Simulation summary

| Formula | Space group | Functional | Result |
|---|---|---|---|
| SrPd2GeP | I4mm | MACE-MPA-0 (machine-learned potential) | volume of the unit cell 190.9 Å³; number of atoms in the cell 10 |
| Hg4PbSe2Te3 | R3m | r²SCAN | volume of the unit cell (hexagonal axes) 1059 Å³; number of formula units Z 3 |